DFT results

When ZrNi₂Si₂ (I4/mmm) is calculated with PET-OMAD-S (machine-learned potential), the conventional cell volume (Z = 2) is 134.2 Å³.
When L10 TiIr is calculated with r2SCAN+rVV10, the volume of the conventional unit cell is 29.49 Å³ and the number of formula units Z is 1.
We ran mBEEF on Ba2ZnIn (P4/mmm) and found that its volume of the unit cell (Z = 1) is 149.2 Å³.
We ran optB88-vdW on CrO₃ (Ama2) and found that its cell volume (16 atoms) is 229.4 Å³.
When Li₂Pt₃ (R3̄m) is calculated with r2SCAN meta-GGA, the unit-cell volume (hexagonal axes, Z = 3) is 210.3 Å³ and the volume per atom is 14.02 Å³.
When CuBiW2O8 (P1) is calculated with PET-MAD-S 1.6 (machine-learned potential), the unit cell volume is 159.7 Å³ and the number of atoms in the cell is 12.
We ran r2SCAN+U on NiMnIn₂O₆ (R3) and found that its cell volume V (hexagonal axes, 30 atoms) is 327.3 Å³.
We ran MACE-MPA-0 (machine-learned potential) on PbCaTi₂O₆ (I4̄2m) and found that its volume of the conventional unit cell (Z = 2) is 241.4 Å³ and its volume per atom is 12.07 Å³.
We ran r2SCAN meta-GGA on Ba2LaRuO6 (R-3) and found that its volume of the conventional unit cell (hexagonal axes) is 470.3 Å³, its number of formula units Z is 3 and its volume per atom is 15.68 Å³.
When BiRhO₃ (Pnma) is calculated with r2SCAN meta-GGA, the conventional cell volume (20 atoms) is 243.4 Å³ and the volume per atom is 12.17 Å³.
When K₄BaSnSe₂Te₂ (Pm) is calculated with GGA-PBEsol, the cell volume is 432.3 Å³, the number of formula units Z is 1 and the volume per atom is 43.23 Å³.
We ran r2SCAN+U on Fe₂O₃ (P1) and found that its cell volume V (80 atoms) is 847.2 Å³.
When NaGaTe₂ (P4̄m2) is calculated with PBEsol+D3(BJ), the volume of the unit cell (4 atoms) is 128.9 Å³ and the volume per atom is 32.22 Å³.
When CaRuZnH₆ (F4̄3m) is calculated with GGA-PBEsol, the unit cell volume is 305.3 Å³ and the number of formula units Z is 4.
When Sr₂Al₃ (Cmcm) is calculated with GGA-PBEsol, the unit cell volume is 564.6 Å³, the number of atoms in the cell is 20 and the volume per atom is 28.23 Å³.
When Cs₃Ca₂PaS₆ (C2/m) is calculated with r2SCAN+rVV10, the volume of the unit cell is 705.4 Å³ and the number of atoms in the cell is 24.